First-principles data

trigonal Ti4Ge2CN in No. 164 by r2SCAN → conventional cell volume 104.1 Å³, number of formula units Z 1
cubic ordered In0.5Ga0.5 in No. 227 by TM → conventional cell volume 341.1 Å³, number of atoms in the cell 16, volume per atom 21.32 Å³